Calculated properties

Calculations on ordered LaSn0.5Ge0.5 (space group P21/m) with r²SCAN yield an energy above the convex hull of 23 meV per atom, a cohesive energy per atom of 4.66 eV atom⁻¹, an electronic DOS g(EF) of 0.72 per eV per atom, an unenhanced Sommerfeld coefficient γ of 3.40 mJ/(mol K²), a mass per unit volume of 6.56 g/cm³ and an energy of formation including the spin-orbit interaction of -0.910 eV atom⁻¹.
Calculations on Sr6In2O (space group Fm-3m) with r²SCAN yield an energy above the convex hull of 53 meV per atom, a cohesive energy per atom of 2.96 eV atom⁻¹, an electronic DOS g(EF) of 0.70 per eV per atom, an unenhanced Sommerfeld coefficient γ of 14.76 mJ/(mol K²) and a mass per unit volume of 4.24 g/cm³.
With r²SCAN, we obtain for Ca2Cu3Ga6 (space group P-62m) an energy above the convex hull of 36 meV per atom, a cohesive energy per atom of 3.34 eV atom⁻¹, an electronic DOS g(EF) of 0.31 per eV per atom, an unenhanced Sommerfeld coefficient γ of 8.1 mJ/(mol K²) and a mass per unit volume of 5.75 g/cm³.
With r²SCAN, we obtain for AmIrIn (space group P-62m) an energy above the convex hull of 0.0 meV per atom, a cohesive energy per atom of 4.53 eV atom⁻¹, an electronic DOS g(EF) of 0.79 per eV per atom, an unenhanced Sommerfeld coefficient γ of 5.58 mJ/(mol K²), a mass per unit volume of 13.89 g/cm³ and an energy of formation including the spin-orbit interaction of -0.626 eV atom⁻¹.